DFT results

Task: estimate the DFT (r2SCAN) result for GaInPSb in P4mm.
Answer: density of states within about 0.2 eV of the Fermi level 0.326 states/eV per atom and mean Fermi velocity 8.828 10⁵ m/s

Q: What does DFT (r2SCAN) give for Zr2CB in P-3m1?
A: The density of states within about 0.2 eV of the Fermi level is 0.398 states/eV per atom, the mean Fermi velocity is 5.310 10⁵ m/s, the shear modulus (Hill average) is 109.3 GPa, the Young's modulus (Hill average) is 275.8 GPa, the elastic constant C11 is 310.3 GPa and the elastic constant C12 is 119.7 GPa.

Q: What does DFT (r2SCAN) give for Na4Ba5W7O28 in P2?
A: The theoretical least direct gap is 4.56 eV.

Task: estimate the hybrid DFT (HSE06) result for In2LiSbO6 in Pmn21.
Answer: theoretical band gap 3.63 eV

Q: What does DFT (PBE) give for NaTl-type ZnLi in Fd-3m?
A: The theoretical band gap is 0.00 eV.

Q: What does DFT (PBE) give for IrSrAs in P213?
A: The formation energy is -0.76 eV per atom.

Task: estimate the DFT (r2SCAN) result for HfScCsO4 in P-1.
Answer: magnetic moment 0.00 μB per atom

Task: estimate the DFT (PBE) result for MnLi2Sb in Fm-3m.
Answer: density 4.65 g/cm³, energy above competing phases 356 meV/atom, cohesive energy 2.54 eV/atom and states at Fermi level 0.57 per eV per atom

Q: What does anisotropic Eliashberg theory in PBEsol give for cubic Laves phase Rh2La?
A: The superconducting temperature by anisotropic Eliashberg theory is 0.0 K.

Task: estimate the r2SCAN+rVV10 result for V2PbCl6 in R3.
Answer: formation energy -1.57 eV per atom

Task: estimate the hybrid DFT (HSE06) result for GaSr2GeN in P21/m.
Answer: formation energy -0.68 eV per atom

Task: estimate the r2SCAN+D4 result for RhLi3 in P-3m1.
Answer: resistivity times mean free path, along the worst axis 26.0 10⁻¹⁶ Ω m² and ratio of the highest to the middle plasma frequency 1.9

Q: What does r2SCAN+U+rVV10 give for FeRb2Cl5 in Cm?
A: The density is 2.84 g/cm³.

Task: estimate the r2SCAN+rVV10 result for perovskite BaZrS3 in Pnma.
Answer: formation energy -2.16 eV per atom

Task: estimate the r2SCAN+rVV10 result for Fe2BiLaO6 in R3.
Answer: formation energy -2.19 eV per atom

Q: What does DFT (r2SCAN) give for CsCl-type YMg?
A: The electron-phonon coupling constant λ is 0.387 and the electrons' mean free path at 300 K is 4.061 nm.

Task: estimate the DFT (PBEsol) result for A-type La2O3 ((0001) in-plane biaxial strain of -1.2%).
Answer: lowest optical phonon at the zone centre (negative if imaginary) 103.9 cm⁻¹, mean lattice thermal conductivity at 300 K 4.628 W/(m K), lattice thermal conductivity across the c axis at 300 K 4.729 W/(m K), lattice thermal conductivity along the c axis at 300 K 4.425 W/(m K) and mean lattice thermal conductivity at 300 K with a single isotope of each element 4.629 W/(m K)

Task: estimate the DFT (PBE) result for ordered Ge0.75Sn0.25 in P-3m1 ((0001) biaxial strain, ε∥ = +1.6%, ε⊥ = 0).
Answer: energy relative to the unstrained cell 4.968 meV/atom and mean in-plane stress, positive in tension 1.902 GPa

Q: What does r2SCAN+rVV10 give for PdCoBr5 in C2/c?
A: The density is 5.32 g/cm³, the energy above competing phases is 87 meV/atom and the cohesive energy is 2.79 eV/atom.

Q: What does DFT (PBE) give for Cr4Mn3LaO12 in Im-3?
A: The formation energy is -2.06 eV per atom.

Task: estimate the DFT (r2SCAN) result for Ni11Ti5 in Amm2.
Answer: volume 11.9 Å³ per atom

Task: estimate the hybrid DFT (HSE06) result for LuCsO2 in R3.
Answer: theoretical least direct gap 4.04 eV

Q: What does DFT (r2SCAN) give for AlTlO2 in Fd-3m?
A: The electron effective mass is 0.69 electron masses.

Task: estimate the r2SCAN+U result for Ba2NdFeO5 in P21/c.
Answer: density 5.89 g/cm³ and energy above competing phases 6 meV/atom